DFT results

When Ba₂Cu₂HfS₅ [C2/m] is calculated with r2SCAN, the unit-cell volume is 444.6 Å³ and the number of formula units Z is 2.
We ran MACE-MPA-0 (machine-learned potential) on Ti4Fe2PdPtSb4 [I-4] and found that its unit-cell volume (24 atoms) is 432.9 Å³.
We ran r²SCAN+rVV10 on B₂O₂S [P1] and found that its unit-cell volume is 234.5 Å³ and its number of atoms in the cell is 15.
We ran r²SCAN+U on MgUF₆ [Fm3̄m] and found that its unit-cell volume (32 atoms) is 579.8 Å³.
When TlHCl [I4/mmm] is calculated with LDA, the unit-cell volume (Z = 4) is 272.2 Å³.
We ran PET-OMat-S (machine-learned potential) on Mo5Ag3 [Cmm2] and found that its unit-cell volume is 262.8 Å³, its number of atoms in the cell is 16 and its volume per atom is 16.42 Å³.
We ran r2SCAN on CoNi₂Sn [P4/mmm] and found that its unit-cell volume is 50.54 Å³ and its number of atoms in the cell is 4.
We ran PBE on Au₂HgTl₂Bi [Fmm2] and found that its unit-cell volume (24 atoms) is 619.2 Å³.
When ScV₂O₆ [P1̄] is calculated with r²SCAN+U, the unit-cell volume (18 atoms) is 201.6 Å³.
When La₂NiGa₂ [Cmcm] is calculated with r2SCAN, the unit-cell volume (20 atoms) is 466.0 Å³.
We ran vdW-DF-cx on orthorhombic Ag₂CrO₄ and found that its unit-cell volume (Z = 4) is 377.2 Å³.
We ran r²SCAN+rVV10 on SrSnGeO₅ [C2/c] and found that its unit-cell volume (Z = 4) is 428.2 Å³.
We ran r2SCAN on Mo₂Co₂BeSi [Cmcm] and found that its unit-cell volume (Z = 4) is 278.6 Å³.
When Y₅N [C2/m] is calculated with PBEsol, the unit-cell volume is 306.9 Å³, the number of formula units Z is 2 and the volume per atom is 25.57 Å³.
When 2H-InAs is calculated with MACE-MPA-0 (machine-learned potential), the unit-cell volume (4 atoms) is 118.9 Å³.
When Pm₆ZnSe₄ [Cmcm] is calculated with r²SCAN+rVV10, the unit-cell volume is 1197 Å³ and the number of formula units Z is 4.
When jeppeite (K2Ti6O13) [C2/m] is calculated with r2SCAN, the unit-cell volume is 533.0 Å³ and the number of atoms in the cell is 42.
When BaTe [Pm3̄m] is calculated with MS-PBEl, the unit-cell volume is 77.62 Å³ and the number of atoms in the cell is 2.
We ran PET-OMat-S (machine-learned potential) on MnV₂Mo [Immm] and found that its unit-cell volume is 106.0 Å³ and its number of atoms in the cell is 8.
We ran r²SCAN-L on CdGa₂PbAs₄ [I4̄2m] and found that its unit-cell volume is 423.4 Å³ and its number of formula units Z is 2.
When In2Ga3N2As3 [Imm2] is calculated with PBE, the unit-cell volume (Z = 2) is 405.4 Å³ and the volume per atom is 20.27 Å³.
We ran HSE06 on Sr₂CdPAs [Cmc2₁] and found that its unit-cell volume is 561.5 Å³ and its number of formula units Z is 4.
We ran r²SCAN+rVV10 on Rb₃Ho₂BiS₆ [C2/m] and found that its unit-cell volume (Z = 2) is 651.6 Å³.
When AsFeNi₂O₆ [R3] is calculated with MACE-MPA-0 (machine-learned potential), the unit-cell volume (hexagonal axes) is 300.7 Å³, the number of formula units Z is 3 and the volume per atom is 10.02 Å³.
We ran PBEsol on In₅AlSb₄As₂ [P3m1] and found that its unit-cell volume (12 atoms) is 377.8 Å³.
We ran PBEsol on Y₄RuAg₃ [P4/mmm] and found that its unit-cell volume is 175.3 Å³ and its number of atoms in the cell is 8.
We ran rev-vdW-DF2 on Nb2Mo [Cmcm] and found that its unit-cell volume is 204.1 Å³ and its number of formula units Z is 4.
When hexagonal perovskite CsVCl₃ is calculated with PBE, the unit-cell volume (Z = 2) is 287.2 Å³.
We ran r2SCAN on Zr₂IrPtAuHg [Amm2] and found that its unit-cell volume is 220.0 Å³ and its number of atoms in the cell is 12.
When CaSc₂PdPt [Cmcm] is calculated with r²SCAN+rVV10, the unit-cell volume (Z = 4) is 446.0 Å³.
When Al₃NPAs [P3m1] is calculated with PET-OMat-S (machine-learned potential), the unit-cell volume (Z = 1) is 107.5 Å³.
When Mn2GeSe5 [P-1] is calculated with r²SCAN+rVV10, the unit-cell volume (32 atoms) is 709.4 Å³.